First-principles data

compound  symmetry  system  functional  remark  result
tetragonal Pd4CoNi4  I4/mmm, No. 139  -  EV93  -  magnetic moment per atom 0.70 μ_B/atom
tetragonal AgBiW2O8(112) surface  I-4, No. 82  O termination above 2 O, from the bulk band edges  HSE06  -  surface ionization energy 7.86 eV
orthorhombic La2RuRh4B4  Fmmm, No. 69  -  r²SCAN  -  Vzz at the La nucleus 20.1 ×10²¹ V/m²; asymmetry parameter η of the La EFG tensor 0.90; La quadrupolar coupling constant CQ (absolute value) 100 MHz; highest La NQR frequency 19.6 MHz; Vzz at the Ru nucleus 7.81 ×10²¹ V/m²; asymmetry parameter η of the Ru EFG tensor 0.97
Au(001) on Li2O(110) (antifluorite structure)  -  -  r²SCAN+rVV10 with HSE06 band edges  -  n-type Schottky barrier 4.18 eV
monoclinic InAg4Sn  C2/m, No. 12  -  r²SCAN  -  formation energy 0.02 eV per atom
monoclinic Zr4V2In3C3  C2/c, No. 15  -  r²SCAN  -  ⟨V_Bader⟩(Zr) 14.1 Å³; ⟨V_Bader⟩(V) 11.4 Å³; ⟨V_Bader⟩(In) 26.3 Å³; ⟨V_Bader⟩(C) 13.6 Å³
tetragonal PdNi2Si2  I4/mmm, No. 139  under 4 GPa  WC  -  calculated energy band gap 0.00 eV
monoclinic K2CuF2Br2  C2/m, No. 12  -  HSE06  doubtful: two programs disagree under PBEsol  avg. NN distance at the Cu site (2 neighbors) 1.842 Å
trigonal K2PdC2  P-3m1, No. 164  T/K = 300  r²SCAN  -  median velocity of phonons carrying heat along the best-conducting direction 6.2 km/s
monoclinic Ba3Er2Cu2PtO10  C2/m, No. 12  -  r²SCAN  -  modulus of rigidity 57.6 GPa; elastic modulus 149 GPa; transverse contraction ratio 0.29; theoretical density 7.99 g/cm³; K 118 GPa; A^U 0.38
orthorhombic InVO4  -  -  r²SCANh  -  formation energy -2.29 eV per atom
tetragonal Sc2ZrAl  P4/mmm, No. 123  -  r²SCAN  the magnetic order is undecided  max. atomic moment 0.37 μ_B; Js 0.00 T; modulus of the electron spin polarization P(EF) 0.00 %; FM stabilisation energy against the most favourable competing order -1 meV per magnetic atom